Simulation summary

## VMoSe3Te (P3m1)
PBE+D3(BJ) results
net moment: 0.84 μB/formula unit

## Zn3Be8InTe12 (P1)
DFT-HSE06 results
total spin moment: 0.00 μB per formula unit

## Ir3Fe3Pd (Cmcm)
TM results
total spin moment: 0.00 μB per formula unit

## Cs2CeGaI6 (Fm-3m)
r²SCAN+U results
remark: the magnetic order is undecided
total magnetic moment per formula unit: 1.0 μB